CoNiP (space group P4/nmm, tetragonal) by MACE-MPA-0 (machine-learned potential) => unit cell volume 65.22 Å³, number of atoms in the cell 6
lutetium hafnate (space group C2/m, monoclinic) by MACE-MPA-0 (machine-learned potential) => volume of the conventional unit cell 347.9 Å³, number of atoms in the cell 22
Mn3CoPtNi7 (space group Pmm2) by DFT-r2SCAN => conventional cell volume 140.8 Å³, number of atoms in the cell 12, volume per atom 11.73 Å³
MgAg2GeSe4 (space group I-4, tetragonal) by DFT-PBEsol => volume of the unit cell (Z = 2) 403.4 Å³, volume per atom 25.21 Å³
CaSn5 (space group Immm, orthorhombic) by DFT-r2SCAN => unit cell volume 337.3 Å³, number of atoms in the cell 12
Mg4CdS5 (space group I-4, tetragonal) by HSEsol => unit cell volume (20 atoms) 454.8 Å³, volume per atom 22.74 Å³
Zn5AgSi (space group P4/mmm, tetragonal) by MS-PBEl => conventional cell volume (7 atoms) 110.8 Å³
A15 Nb3Ga by PW91 => unit cell volume 138.7 Å³, number of formula units Z 2, volume per atom 17.34 Å³
Cu3PBi (space group Pmm2, orthorhombic) by PET-MAD-S 1.6 (machine-learned potential) (remark: doubtful: it relaxed to a cell whose proportions differ from the given one's by over 8%) => unit cell volume 90.56 Å³, number of formula units Z 1, volume per atom 18.11 Å³
InGaAlP3 (space group P3m1, trigonal) by PET-OMat-S (machine-learned potential) => volume of the conventional unit cell 272.0 Å³, number of atoms in the cell 12
gallium(III) nitride (space group P-6m2, hexagonal) by DFT-r2SCAN => unit cell volume (Z = 1) 19.97 Å³
Sr2PtPd3 (space group R-3m, rhombohedral) by MACE-MPA-0 (machine-learned potential) => unit cell volume (hexagonal axes, Z = 3) 373.7 Å³, volume per atom 20.76 Å³
LaCoAl6 (space group P4/mmm, tetragonal) by vdW-DF-cx => volume of the unit cell 148.5 Å³, number of atoms in the cell 8
B2SbAs (space group P-4m2, tetragonal) by DFT-r2SCAN => unit cell volume 63.53 Å³, number of formula units Z 1
Na5Mg (space group P-62m, hexagonal) by PET-OMAD-S (machine-learned potential) => cell volume V (6 atoms) 197.8 Å³
TiSi2O5 (space group P-1) by r2SCAN+U => cell volume V (Z = 8) 849.9 Å³, volume per atom 13.28 Å³
CaZnSi (space group P-6m2, hexagonal) by DFT-r2SCAN => unit cell volume (9 atoms) 190.9 Å³, volume per atom 21.21 Å³
RhTeI (space group P-3m1) by vdW-DF-cx => cell volume 156.5 Å³, number of atoms in the cell 6
FrCs3CuBr3 (space group Amm2, orthorhombic) by PET-MAD-S 1.6 (machine-learned potential) => unit cell volume 785.2 Å³, number of atoms in the cell 16
RuCo5 (space group Amm2, orthorhombic) by SevenNet-l3i5 (machine-learned potential) => volume of the unit cell (Z = 2) 137.8 Å³
BaZnGeSe4 (space group Ama2) by r2SCAN+rVV10 => unit-cell volume (Z = 4) 798.8 Å³
PbMg5S2Se4 (space group Cm, monoclinic) by PET-OMat-S+D3(BJ) (machine-learned potential) => volume of the unit cell (Z = 2) 632.5 Å³
MnSnF6 (space group P-1, triclinic) by DFT-r2SCAN => conventional cell volume 116.3 Å³, number of formula units Z 1, volume per atom 14.54 Å³
CdHgZn3Se5 (space group R3m, rhombohedral) by DFT (LDA) => cell volume V (hexagonal axes) 732.1 Å³, number of atoms in the cell 30